DFT results

| compound | symmetry | system | functional | remark | result |
|---|---|---|---|---|---|
| InAgTeS | No. 9 | Mg at the In position (Mg_In), growth conditions giving the lowest defect formation energy | r2SCAN+rVV10 with HSE06 band edges | - | formation energy E_f of the defect with charge 0 for a Fermi level at the top of the valence band 1.46 eV; formation energy E_f of the defect with charge -1 for a Fermi level at the top of the valence band 1.50 eV |
| In8As7P | No. 216 | Fe at the In position (Fe_In), crystallographic site 16e at (0.62, 0.62, 0.62), synthesis conditions most favoring the defect | r2SCAN+rVV10 with HSE06 band edges | - | formation energy E_f of the defect with charge +1 for a Fermi level at the top of the valence band 2.70 eV; formation energy E_f of the defect with charge 0 for a Fermi level at the top of the valence band 1.75 eV; formation energy E_f of the defect with charge -1 for a Fermi level at the top of the valence band 2.39 eV |
| CdCuAgSiS4 | No. 82 | vacant Cd site (Va_Cd), growth conditions giving the lowest defect formation energy | r2SCAN with HSE06 band edges | further charges may be stable | formation energy E_f of the defect with charge +2 for a Fermi level at the top of the valence band 2.53 eV; formation energy E_f of the defect with charge +1 for a Fermi level at the top of the valence band 2.48 eV; formation energy E_f of the defect with charge 0 for a Fermi level at the top of the valence band 2.40 eV; formation energy E_f of the defect with charge -1 for a Fermi level at the top of the valence band 2.50 eV; formation energy E_f of the defect with charge -2 for a Fermi level at the top of the valence band 3.01 eV |
| Ga2Sr3O6 | No. 139 | Sm at the Sr position (Sm_Sr), Wyckoff 2a (0, 0, 0), at the chemical potential limit that most favors the defect | r2SCAN with HSE06 band edges | - | formation energy E_f of the defect with charge +1 for a Fermi level at the top of the valence band -2.69 eV; formation energy E_f of the defect with charge 0 for a Fermi level at the top of the valence band 0.14 eV |
| alpha-Al2O3 | R-3c | Ga on Al's site, in the growth that favours it most | r2SCAN with HSE06 band edges | - | formation energy E_f of the defect with charge 0 for a Fermi level at the top of the valence band 0.28 eV; formation energy E_f of the defect with charge -1 for a Fermi level at the top of the valence band 8.13 eV; formation energy E_f of the defect with charge -2 for a Fermi level at the top of the valence band 15.48 eV |
| columbite-type V2MgO6 | No. 60 | F at the O position (F_O), 8d site (0.1, 0.4, 0.05), growth conditions most favorable to the defect | r2SCAN with HSE06 band edges | further charges may be stable | formation energy E_f of the defect with charge +1 for a Fermi level at the top of the valence band -2.02 eV; formation energy E_f of the defect with charge 0 for a Fermi level at the top of the valence band 0.49 eV |
| Be2Si2AsP3 | No. 5 | Al at the Si position (Al_Si), growth conditions giving the lowest defect formation energy | r2SCAN with HSE06 band edges | - | formation energy E_f of the defect with charge 0 for a Fermi level at the top of the valence band 1.18 eV; formation energy E_f of the defect with charge -1 for a Fermi level at the top of the valence band 1.24 eV |
| In5RbS8 | No. 12 | vacant In site (Va_In), 4i site, fractional coordinates 0.15, 0, 0.42, growth regime where this defect forms most readily | r2SCAN with HSE06 band edges | further charges may be stable | formation energy E_f of the defect with charge +3 for a Fermi level at the top of the valence band -1.28 eV; formation energy E_f of the defect with charge +2 for a Fermi level at the top of the valence band -0.38 eV; formation energy E_f of the defect with charge +1 for a Fermi level at the top of the valence band 0.34 eV; formation energy E_f of the defect with charge 0 for a Fermi level at the top of the valence band 2.32 eV; formation energy E_f of the defect with charge -1 for a Fermi level at the top of the valence band 3.29 eV; formation energy E_f of the defect with charge -3 for a Fermi level at the top of the valence band 6.10 eV |
| Be2TeSe | No. 122 | Se interstitial (Se_i), growth conditions giving the lowest defect formation energy | r2SCAN with HSE06 band edges | - | formation energy E_f of the defect with charge +2 for a Fermi level at the top of the valence band 3.42 eV; formation energy E_f of the defect with charge +1 for a Fermi level at the top of the valence band 3.87 eV; formation energy E_f of the defect with charge 0 for a Fermi level at the top of the valence band 3.84 eV; formation energy E_f of the defect with charge -1 for a Fermi level at the top of the valence band 6.77 eV; formation energy E_f of the defect with charge -2 for a Fermi level at the top of the valence band 9.48 eV |
| K2MgH4 | I4/mmm | interstitial K, in equilibrium with the phases into which the crystal would decompose | r2SCAN with HSE06 band edges | - | formation energy E_f of the defect with charge +1 for a Fermi level at the top of the valence band -0.69 eV; formation energy E_f of the defect with charge 0 for a Fermi level at the top of the valence band 3.46 eV |
| Ta2O5 | Cm | interstitial H, in the growth that favours it most | r2SCAN with HSE06 band edges | further charges may be stable | formation energy E_f of the defect with charge +1 for a Fermi level at the top of the valence band -2.46 eV |
| Mg5CdO6 | C2/m | Al on Mg's site, site 2a at 0 0 0, in the growth that favours it most | r2SCAN with HSE06 band edges | - | formation energy E_f of the defect with charge +1 for a Fermi level at the top of the valence band -1.88 eV; formation energy E_f of the defect with charge 0 for a Fermi level at the top of the valence band 2.65 eV |
| GaGeO3 | No. 162 | Cl at the O position (Cl_O), growth conditions giving the lowest defect formation energy | r2SCAN with HSE06 band edges | - | formation energy E_f of the defect with charge -1 for a Fermi level at the top of the valence band 5.70 eV |
| Al2MgSe4 | No. 166 | Al interstitial (Al_i), growth conditions giving the lowest defect formation energy | r2SCAN+rVV10 with HSE06 band edges | further charges may be stable | formation energy E_f of the defect with charge +3 for a Fermi level at the top of the valence band -1.13 eV; formation energy E_f of the defect with charge +2 for a Fermi level at the top of the valence band -0.59 eV; formation energy E_f of the defect with charge +1 for a Fermi level at the top of the valence band 0.08 eV; formation energy E_f of the defect with charge 0 for a Fermi level at the top of the valence band 2.12 eV |
| 3R-RhCuO2 | - | Co at the Rh position (Co_Rh), growth conditions giving the lowest defect formation energy | r2SCAN with HSE06 band edges | - | formation energy E_f of the defect with charge 0 for a Fermi level at the top of the valence band 0.18 eV; formation energy E_f of the defect with charge -1 for a Fermi level at the top of the valence band 1.65 eV |
| SnBe2GeAs4 | No. 82 | Fe at the Sn position (Fe_Sn), growth conditions giving the lowest defect formation energy | r2SCAN with HSE06 band edges | further charges may be stable | formation energy E_f of the defect with charge -1 for a Fermi level at the top of the valence band 1.53 eV; formation energy E_f of the defect with charge -2 for a Fermi level at the top of the valence band 2.55 eV; formation energy E_f of the defect with charge -3 for a Fermi level at the top of the valence band 4.39 eV |
| Li3AlF6 | Pna21 | interstitial Al, in the growth that favours it most | r2SCAN with HSE06 band edges | further charges may be stable | formation energy E_f of the defect with charge -3 for a Fermi level at the top of the valence band 34.86 eV |
| Mg2B2O5 | P-1 | Li on Mg's site, site 2i at 0.27 0.63 0.9, in the growth that favours it most | r2SCAN with HSE06 band edges | further charges may be stable | formation energy E_f of the defect with charge 0 for a Fermi level at the top of the valence band 1.48 eV; formation energy E_f of the defect with charge -1 for a Fermi level at the top of the valence band 3.38 eV |
| ZrMg4N4 | No. 2 | C at the N position (C_N), 2i site, fractional coordinates 0.5, 0.8, 0.9, growth regime where this defect forms most readily | r2SCAN with HSE06 band edges | - | formation energy E_f of the defect with charge 0 for a Fermi level at the top of the valence band 1.93 eV; formation energy E_f of the defect with charge -1 for a Fermi level at the top of the valence band 3.26 eV |
| AgCd2InS4 | I-42m | Tm on Cd's site, in the growth that favours it most | r2SCAN+rVV10 with HSE06 band edges | - | formation energy E_f of the defect with charge +1 for a Fermi level at the top of the valence band 0.15 eV; formation energy E_f of the defect with charge 0 for a Fermi level at the top of the valence band 1.89 eV |
| Ba3P2Se8 | No. 14 | F at the Se position (F_Se), crystallographic site 4e at (0.12, 0.55, 0.15), synthesis conditions most favoring the defect | r2SCAN+rVV10 with HSE06 band edges | - | formation energy E_f of the defect with charge +1 for a Fermi level at the top of the valence band 0.42 eV; formation energy E_f of the defect with charge 0 for a Fermi level at the top of the valence band 1.75 eV; formation energy E_f of the defect with charge -1 for a Fermi level at the top of the valence band 2.80 eV |
| Ga2Ba4O7 | No. 14 | N at the O position (N_O), Wyckoff 2a (0, 0, 0), at the chemical potential limit that most favors the defect | r2SCAN with HSE06 band edges | - | formation energy E_f of the defect with charge +3 for a Fermi level at the top of the valence band -2.45 eV; formation energy E_f of the defect with charge 0 for a Fermi level at the top of the valence band 1.86 eV; formation energy E_f of the defect with charge -1 for a Fermi level at the top of the valence band 4.01 eV |
| Sr4BiI5 | C2/m | Bi vacancy, in the growth that favours it most | r2SCAN+rVV10 with HSE06 band edges | further charges may be stable | formation energy E_f of the defect with charge +3 for a Fermi level at the top of the valence band -0.87 eV; formation energy E_f of the defect with charge +2 for a Fermi level at the top of the valence band -1.14 eV; formation energy E_f of the defect with charge +1 for a Fermi level at the top of the valence band -0.82 eV; formation energy E_f of the defect with charge 0 for a Fermi level at the top of the valence band 1.06 eV |
| Y2SiO5 | No. 14 | F at the O position (F_O), crystallographic site 4e at (0.11, 0.12, 0.94), synthesis conditions most favoring the defect | r2SCAN with HSE06 band edges | further charges may be stable | formation energy E_f of the defect with charge +1 for a Fermi level at the top of the valence band -3.69 eV; formation energy E_f of the defect with charge 0 for a Fermi level at the top of the valence band 1.87 eV; formation energy E_f of the defect with charge -1 for a Fermi level at the top of the valence band 8.55 eV |
| MgSn2O5 | Cmcm | Mg vacancy, in the growth that favours it most | r2SCAN with HSE06 band edges | - | formation energy E_f of the defect with charge +3 for a Fermi level at the top of the valence band 2.21 eV; formation energy E_f of the defect with charge +1 for a Fermi level at the top of the valence band 2.53 eV; formation energy E_f of the defect with charge 0 for a Fermi level at the top of the valence band 4.10 eV; formation energy E_f of the defect with charge -1 for a Fermi level at the top of the valence band 5.68 eV; formation energy E_f of the defect with charge -2 for a Fermi level at the top of the valence band 8.32 eV |
| HgCdS2 | Pna21 | Hg on Cd's site, in the growth that favours it most | r2SCAN+rVV10 with HSE06 band edges | - | formation energy E_f of the defect with charge +2 for a Fermi level at the top of the valence band 0.38 eV; formation energy E_f of the defect with charge 0 for a Fermi level at the top of the valence band 0.09 eV |
| stibnite Sb2S3 | Pnma | Te on Sb's site, site 4c at 0.03 0.25 0.17, in the growth that favours it most | r2SCAN+rVV10 with HSE06 band edges | - | formation energy E_f of the defect with charge +1 for a Fermi level at the top of the valence band -0.51 eV; formation energy E_f of the defect with charge 0 for a Fermi level at the top of the valence band 0.67 eV; formation energy E_f of the defect with charge -1 for a Fermi level at the top of the valence band 1.56 eV |
| quartz-type BAsO4 | No. 152 | F at the O position (F_O), 6c site (0.08, 0.69, 0.78), most favorable growth conditions for this defect | r2SCAN with HSE06 band edges | - | formation energy E_f of the defect with charge +1 for a Fermi level at the top of the valence band -2.01 eV; formation energy E_f of the defect with charge 0 for a Fermi level at the top of the valence band 2.07 eV; formation energy E_f of the defect with charge -1 for a Fermi level at the top of the valence band 5.75 eV |
| CuTiPSe5 | P-1 | Ti vacancy, site 2i at 0.23 0.5 0.5, in the growth that favours it most | r2SCAN+rVV10 with HSE06 band edges | further charges may be stable | formation energy E_f of the defect with charge -4 for a Fermi level at the top of the valence band 5.21 eV |
| SnCdCu2Se2S2 | No. 42 | Al at the Sn position (Al_Sn), growth conditions giving the lowest defect formation energy | r2SCAN with HSE06 band edges | - | formation energy E_f of the defect with charge 0 for a Fermi level at the top of the valence band 1.01 eV; formation energy E_f of the defect with charge -1 for a Fermi level at the top of the valence band 1.06 eV |
| 3R-CuLaO2 | - | Mg at the Cu position (Mg_Cu), growth conditions giving the lowest defect formation energy | r2SCAN with HSE06 band edges | - | formation energy E_f of the defect with charge +1 for a Fermi level at the top of the valence band 0.82 eV; formation energy E_f of the defect with charge 0 for a Fermi level at the top of the valence band 3.48 eV; formation energy E_f of the defect with charge -1 for a Fermi level at the top of the valence band 6.36 eV; formation energy E_f of the defect with charge -2 for a Fermi level at the top of the valence band 10.04 eV |
| AlZnLa3S7 | No. 173 | Zr at the La position (Zr_La), growth conditions giving the lowest defect formation energy | r2SCAN with HSE06 band edges | further charges may be stable | formation energy E_f of the defect with charge +1 for a Fermi level at the top of the valence band -0.46 eV; formation energy E_f of the defect with charge 0 for a Fermi level at the top of the valence band 1.83 eV |